compound & symmetry & system & theory & average binding energy of interstitial F [eV/atom] & relative volume change on filling with fluorine [%] & energy above the convex hull of competing phases when fully loaded with fluorine [meV atom⁻¹] & abs(ΔV) per F atom added [Å3] & mean fluorine binding energy in the F-filled host [eV] \\
\hline
Sr4Fe4O11 & Cmmm & element: F & r2SCAN+U & 2.80 & 0.7 & 23 & 1.6 & 2.80 \\